Computed values

formula  space group  case  theory  result
SiGeBi2Se6  P31m  -  PET-OMat-S+D3(BJ) (machine-learned potential)  volume per atom 26.9 Å^3/atom
rhombohedral Se3TiV  R-3  -  DFT (r2SCAN)  electron effective mass m* 2.40 m_0
monoclinic ordered KBr0.2Cl0.8  C2/m  -  r²SCAN+rVV10  nearest-neighbour bond length d(K–Cl) 3.10 Å; nearest-neighbour bond length d(K–Br) 3.21 Å
trigonal potassium hexafluoroiridate(IV)  P-3m1  (10-10) surface plane, KF termination above 2 F, from the bulk band edges  DFT (r2SCAN)  CBM depth below vacuum 4.54 eV